Calculated properties

formula & symmetry & functional & remark & result \\
\hline
SnGeSb$_4$S$_3$Te$_5$ & Pm & LDA & - & cell volume V 385.2 Å³; number of atoms in the cell 14 \\
Cd2SeS & R3m & PET-OMAD-S (machine-learned potential) & - & cell volume (hexagonal axes, 12 atoms) 316.6 Å³ \\
Sc$_6$FeSb$_2$ & P-62m & PBE & - & unit cell volume 198.0 Å³; number of atoms in the cell 9 \\
rock-salt holmium mononitride & - & r2SCAN & - & unit cell volume 114.6 Å³; number of formula units Z 4; volume per atom 14.32 Å³ \\
C$_3$H$_3$O$_2$Br & Cmc2$_1$ & r2SCAN+rVV10 & - & unit-cell volume 416.2 Å³; number of formula units Z 4; volume per atom 11.56 Å³ \\
NaSrP & P-62m & r2SCAN+SOC & - & unit-cell volume (9 atoms) 228.1 Å³; volume per atom 25.35 Å³ \\
InAlS$_3$ & P6$_3$/mmc & PBE & - & volume of the unit cell (10 atoms) 211.0 Å³ \\
LiCuCoF$_6$ & P4$_2$nm & r2SCAN+U & - & unit cell volume 190.8 Å³; number of formula units Z 2 \\
AgAlCr$_4$Te$_8$ & F-43m & r2SCAN+rVV10 & - & cell volume (56 atoms) 1499 Å³ \\
KSc20As16Te8 & P-3m1 & r2SCAN & - & cell volume (Z = 1) 1143 Å³ \\
Sc$_3$BO$_6$ & Cmc2$_1$ & r2SCAN & - & volume of the unit cell 403.2 Å³; number of atoms in the cell 40 \\
Sc$_3$VN$_4$ & Cmmm & r2SCAN & - & cell volume (Z = 2) 170.7 Å³ \\
Mn$_7$Ge & Fm-3m & PBEsol & doubtful & conventional cell volume 358.5 Å³; number of atoms in the cell 32 \\
Ru(SO$_4$)$_2$ & C2/m & r2SCAN+rVV10 & - & unit cell volume (Z = 2) 279.8 Å³ \\
V$_2$In$_3$ & C2/m & HSE12 & - & conventional cell volume (Z = 2) 189.5 Å³ \\
Co$_3$Ni$_3$P$_2$As$_4$ & Cm & PBEsol & - & volume of the conventional unit cell 309.2 Å³; number of atoms in the cell 24 \\
1T-hafnium disulphide & P-3m1 & LDA & - & cell volume 62.21 Å³; number of atoms in the cell 3 \\
RbLiPb2Te3 & R3m & r2SCAN & - & unit cell volume (hexagonal axes, 21 atoms) 740.5 Å³ \\
wurtzite BP & P63mc & PBEsol & - & conventional cell volume 46.20 Å³; number of atoms in the cell 4 \\
K$_2$NaCrH$_6$ & Fm-3m & r2SCAN & - & conventional cell volume (40 atoms) 532.8 Å³ \\
Au3Cu & R-3m & r2SCAN & - & unit cell volume (hexagonal axes) 194.9 Å³; number of atoms in the cell 12 \\
Rb$_2$K$_{12}$Se$_7$ & R-3 & r2SCAN & - & unit-cell volume (hexagonal axes, 63 atoms) 2432 Å³ \\
NiPtS4 & P2/m & r2SCAN+rVV10 & - & conventional cell volume (Z = 1) 111.4 Å³; volume per atom 18.57 Å³ \\
ScTi2NbN4 & P2/m & r2SCAN & - & cell volume 81.36 Å³; number of atoms in the cell 8; volume per atom 10.17 Å³ \\